Within a learned potential, harmonic, on a structure that the potential relaxed and DFT didn't, BiTeO3F (P21) is found to have a zero-point energy by a learned potential of 54.5 meV per atom and a vibrational entropy at 298 K by a learned potential of 160.2 J/(mol K).